Within DFT (r2SCAN), BaCoC in Pnma is found to have an E_hull of 121 meV atom⁻¹, a cohesion energy of 4.75 eV/atom, a density of states at the Fermi energy of 0.54 per eV per atom, a Sommerfeld constant without mass enhancement of 3.78 mJ/(mol K²) and a ρ of 5.95 g cm⁻³. Within r²SCAN+U, MnOF in Pm is found to have an E_hull of 39 meV atom⁻¹, a density of states at the Fermi energy of 0.06 per eV per atom, a Sommerfeld constant without mass enhancement of 0.42 mJ/(mol K²) and a ρ of 4.47 g cm⁻³. Within DFT (r2SCAN), intermetallic Y₄Pd₂Cu in R3̄m is found to have an E_hull of 80 meV atom⁻¹, a cohesion energy of 4.61 eV/atom, a density of states at the Fermi energy of 0.60 per eV per atom, a Sommerfeld constant without mass enhancement of 9.80 mJ/(mol K²) and a ρ of 6.29 g cm⁻³. Co₆Sn₂B (cobalt tin boride) in Fm3̄m was studied in DFT (r2SCAN), where its E_hull equals 153 meV atom⁻¹, its cohesion energy equals 4.47 eV/atom, its density of states at the Fermi energy equals 0.61 per eV per atom, its Sommerfeld constant without mass enhancement equals 12.87 mJ/(mol K²), its ρ equals 9.38 g cm⁻³ and its formation energy per atom including spin-orbit coupling equals 0.090 eV/atom. intermetallic Mg₂RuZn in Imm2 was studied in DFT (r2SCAN), where its E_hull equals 104 meV atom⁻¹, its cohesion energy equals 2.87 eV/atom, its density of states at the Fermi energy equals 0.46 per eV per atom, its Sommerfeld constant without mass enhancement equals 4.28 mJ/(mol K²) and its ρ equals 5.70 g cm⁻³. Within DFT (r2SCAN), intermetallic NiRh₂Sn₆ in P2₁/c is found to have an E_hull of 111 meV atom⁻¹, a cohesion energy of 4.11 eV/atom, a density of states at the Fermi energy of 0.36 per eV per atom, a Sommerfeld constant without mass enhancement of 7.74 mJ/(mol K²), a ρ of 8.86 g cm⁻³ and a formation energy per atom including spin-orbit coupling of -0.204 eV/atom. Within DFT (r2SCAN), Sc4PtZnGa2 in R-3m is found to have an E_hull of 28 meV atom⁻¹, a cohesion energy of 4.39 eV/atom, a density of states at the Fermi energy of 0.42 per eV per atom, a Sommerfeld constant without mass enhancement of 8.00 mJ/(mol K²), a ρ of 6.54 g cm⁻³ and a formation energy per atom including spin-orbit coupling of -0.766 eV/atom. Within DFT (r2SCAN), Ti₅C₃As₂ in R3̄m is found to have an E_hull of 6 meV atom⁻¹, a cohesion energy of 6.21 eV/atom, a density of states at the Fermi energy of 0.60 per eV per atom, a Sommerfeld constant without mass enhancement of 14.0 mJ/(mol K²) and a ρ of 5.60 g cm⁻³. W2Zn9Ga3 in P-3m1 was studied in DFT (r2SCAN), where its E_hull equals 0.0 meV atom⁻¹, its cohesion energy equals 2.74 eV/atom, its density of states at the Fermi energy equals 0.23 per eV per atom, its Sommerfeld constant without mass enhancement equals 7.7 mJ/(mol K²), its ρ equals 8.76 g cm⁻³ and its formation energy per atom including spin-orbit coupling equals -0.034 eV/atom. YAgAl in Pnma was studied in DFT (r2SCAN), where its E_hull equals 19 meV atom⁻¹, its cohesion energy equals 3.98 eV/atom, its density of states at the Fermi energy equals 0.51 per eV per atom, its Sommerfeld constant without mass enhancement equals 3.63 mJ/(mol K²) and its ρ equals 5.77 g cm⁻³. Cs₂LiEuI₆ (cesium lithium europium iodide) in Fm3̄m was studied in r²SCAN+rVV10, where its E_hull equals 13 meV atom⁻¹, its cohesion energy equals 3.00 eV/atom, its density of states at the Fermi energy equals 0.66 per eV per atom, its Sommerfeld constant without mass enhancement equals 15.5 mJ/(mol K²), its ρ equals 4.61 g cm⁻³ and its formation energy per atom including spin-orbit coupling equals -1.562 eV/atom. intermetallic CoRu₇ in P6̄m2 was studied in DFT (r2SCAN), where its E_hull equals 77 meV atom⁻¹, its cohesion energy equals 6.02 eV/atom, its density of states at the Fermi energy equals 0.98 per eV per atom, its Sommerfeld constant without mass enhancement equals 18.40 mJ/(mol K²) and its ρ equals 12.07 g cm⁻³. SrLa₄Se₅ (strontium lanthanum selenide) in C2/m was studied in r²SCAN+rVV10, where its E_hull equals 22 meV atom⁻¹, its cohesion energy equals 5.51 eV/atom, its density of states at the Fermi energy equals 0.50 per eV per atom, its Sommerfeld constant without mass enhancement equals 11.8 mJ/(mol K²) and its ρ equals 6.06 g cm⁻³. intermetallic AgAu₇Ga₂ in I4/mmm was studied in DFT (r2SCAN), where its E_hull equals 27 meV atom⁻¹, its cohesion energy equals 3.34 eV/atom, its density of states at the Fermi energy equals 0.31 per eV per atom, its Sommerfeld constant without mass enhancement equals 7.3 mJ/(mol K²), its ρ equals 14.81 g cm⁻³ and its formation energy per atom including spin-orbit coupling equals -0.090 eV/atom. HfNi6Ge4 in P-6m2 was studied in DFT (r2SCAN), where its E_hull equals 33 meV atom⁻¹, its cohesion energy equals 4.91 eV/atom, its density of states at the Fermi energy equals 0.63 per eV per atom, its Sommerfeld constant without mass enhancement equals 16.4 mJ/(mol K²), its ρ equals 9.56 g cm⁻³ and its formation energy per atom including spin-orbit coupling equals -0.381 eV/atom. intermetallic BaMg in Pm3̄m was studied in DFT (r2SCAN), where its E_hull equals 20 meV atom⁻¹, its cohesion energy equals 1.93 eV/atom, its density of states at the Fermi energy equals 0.78 per eV per atom, its Sommerfeld constant without mass enhancement equals 3.66 mJ/(mol K²) and its ρ equals 3.19 g cm⁻³.